Calculated properties

| Formula | Symmetry | Theory | Volume of the unit cell [Å³] | Number of formula units Z |
|---|---|---|---|---|
| TaNbP2 | Imm2 | DFT-PBE | 127.6 | 2 |